Computed values

hexagonal Si3N4(0001)/CaF2(111) junction by r2SCAN+rVV10 with HSE06 band edges => valence band discontinuity ΔE_v (positive if higher in Si3N4) 4.98 eV, conduction band discontinuity ΔE_c (positive if higher in Si3N4) 1.28 eV
monoclinic MnCuP2Se6 in C2 by r2SCAN+rVV10 => formation enthalpy -0.32 eV atom⁻¹
rhombohedral InAgTe2 in R3m, temperature: 300, bands: hse06 by derived from Boltzmann transport at a constant relaxation time (r2SCAN's bands fitted to HSE06's, with spin-orbit coupling), and from Boltzmann transport with scattering in proportion to the density of states (r2SCAN's bands fitted to HSE06's, with spin-orbit coupling) => thermopower of the undoped material at 300 K on which the two transport models agree -6 uV/K
CaCu2In3 in Cmcm by r2SCAN meta-GGA => abs. cross section per particle volume (small sphere in water, 400–700 nm) 11 μm²/μm³, abs. cross section per particle volume (small sphere in water, 700–1350 nm) 2.8 μm²/μm³
tetragonal NbSiAs in P4/nmm, biaxially strained by -2% in the (110) plane by SG4 => density of electronic states g(E) within roughly 0.2 eV on either side of the Fermi level 0.190 states/eV per atom, elastic strain energy 18.37 meV per atom, mean in-plane stress σ_∥ (positive = tensile) -9.480 GPa
trigonal Ti6O in P-31m, biaxially strained by -1% in the (11-20) plane by PBEsol+DMFT => theoretical bandgap 0.00 eV
tetragonal Sn4NbTi in I4/mcm, 119Sn Mössbauer spectrum by r2SCAN meta-GGA => δ_IS (Sn, rel. to CaSnO3 or SnO2) 2.08 mm/s, quadrupole splitting (QS) at the Sn site 1.97 mm/s, main component V_zz of the EFG tensor at Sn -23.1 ×10²¹ V/m², (V_xx − V_yy)/V_zz at the Sn site 0.40
CsBiZnF6 in P-31c by r2SCAN shifted to the HSE06 gap with spin–orbit coupling => refractive index n (λ → ∞) 1.54, ε_inf 2.37, refractive index n (λ = 589 nm) 1.56, static electronic birefringence 0.036, birefringence (λ = 589 nm) 0.038, Abbe value 36
Ca2Cu(PO4)2 in C2/m by r2SCAN meta-GGA => net magnetic moment μ 0.00 μB per atom
TiV5W4 in P4/mmm by r2SCAN meta-GGA => theoretical bandgap 0.00 eV
trigonal PoSe2 in P-3m1, temperature: 300 by Boltzmann equation in r2SCAN+rVV10 => direction-averaged lattice thermal conductivity κ_L at 300 K from dispersion-corrected r2SCAN 4.68 W/m·K, r2SCAN BTE phonon thermal conductivity κ_ph in the direction of poorest heat conduction at 300 K 1.47 W/m·K, ratio of maximum to minimum directional lattice thermal conductivity at 300 K from the Boltzmann transport equation with the r2SCAN functional 4.28, mean relative phonon linewidth at 300 K (BTE, r2SCAN) 2.34 %, proportion of κ_L due to wave-like phonon tunnelling at 300 K (Boltzmann equation, r2SCAN) 1.61 %
TaMnRh2 in I4/mmm by r2SCAN meta-GGA => maximum integrated spin magnetization within an atomic sphere 3.97 μB
Ho2MgSe4 in Fd-3m by HSE06 hybrid DFT (remark: 4f levels left out) => theoretical bandgap 2.14 eV
orthorhombic NiScP in Pnma, electrons by r2SCAN with spin–orbit coupling (remark: The undoped crystal's own electrons and holes change the coefficient by 10 μV/K or more up to 10²⁰ per cm³ at 300 K, up to 10²¹ at 600 K and up to 10²¹ at 900 K, and the second set's often at heavier doping and lower temperature too. Those values hang on the overlap, and on giving electrons and holes the same relaxation time. r2SCAN can close a real gap. HSE06 gives these bands no gap) => (PF/τ)_max (300 K) 16 ×10¹⁰ W/(m K² s), (PF/τ)_max (600 K) 39 ×10¹⁰ W/(m K² s), (PF/τ)_max (900 K) 44 ×10¹⁰ W/(m K² s)
hexagonal Al9FeLa in P63/mmc by r2SCAN meta-GGA => main component V_zz of the EFG tensor at La -4.46 ×10²¹ V/m², (V_xx − V_yy)/V_zz at the La site 0.00, La quadrupolar coupling constant C_Q (absolute value) 22.2 MHz, highest zero-field quadrupole resonance frequency of the La nuclei 4.76 MHz, main component V_zz of the EFG tensor at Fe -1.92 ×10²¹ V/m², (V_xx − V_yy)/V_zz at the Fe site 0.00
InSnCl3 in R3c by r2SCAN+rVV10 => formation enthalpy -1.11 eV atom⁻¹
orthorhombic In2AgCu in Amm2 by r2SCAN meta-GGA => main component V_zz of the EFG tensor at Cu 2.77 ×10²¹ V/m², (V_xx − V_yy)/V_zz at the Cu site 0.14, Cu quadrupolar coupling constant C_Q (absolute value) 14.8 MHz, highest zero-field quadrupole resonance frequency of the Cu nuclei 7.41 MHz, main component V_zz of the EFG tensor at Ag 6.80 ×10²¹ V/m², (V_xx − V_yy)/V_zz at the Ag site 0.02
monoclinic TaLuSe4 in P2/c, under uniaxial strain of -3% in the [010] direction, other dimensions fixed by DFT (PBEsol) => elastic strain energy 7.583 meV per atom, uniaxial tensile stress (negative in compression) -3.566 GPa
tetragonal SnZn2Ag5 in I4/mmm by r2SCAN meta-GGA => mean atomic volume 17.4 Å^3/atom
Pd6InSb in P4/mmm by r2SCAN meta-GGA => D(E_F) 0.16 per eV per atom
orthorhombic MgDyCsTe3 in Cmcm by r2SCAN+rVV10 (remark: 4f levels left out) => ΔE_hull 0.0 meV per atom, calculated density 5.26 g cm⁻³, energy of formation including the spin-orbit interaction -1.451 eV atom⁻¹
LaP5O14 in P21/c, at 300 K by r2SCAN meta-GGA => median group speed of heat-conducting phonon modes 2.3 km/s
tetragonal Ag4MgBa5 in P4/mmm by r2SCAN meta-GGA => average QTAIM atomic volume of Ba 31.4 Å^3, average QTAIM atomic volume of Mg 43.9 Å^3, average QTAIM atomic volume of Ag 38.4 Å^3
orthorhombic ErSi2 in Cmcm by r2SCAN meta-GGA (remark: metallic, and in good metals electrons carry most of the heat) => B/G 1.54, v_l 5.16 km/s, shear-wave speed c_s 3.04 km/s, average speed of sound 3.37 km/s, Debye temperature T_D 373 K, theoretical minimum κ_L 0.86 W/m·K